r2SCAN+rVV10 predicts that BaCdTe4Ti [Ama2, orthorhombic] has a unit cell volume of 1014 Å³ and a number of atoms in the cell of 28.
GGA-PBEsol gives AgCu2Ti [I-4m2, tetragonal] a unit cell volume of 111.0 Å³ and a number of atoms in the cell of 8.
r²SCAN gives BBa2BrO3 [P321, trigonal] a unit cell volume (Z = 1) of 175.3 Å³.
mBEEF predicts that CO2Zr6 [P-31m, trigonal] has a unit cell volume of 144.9 Å³ and a number of atoms in the cell of 9.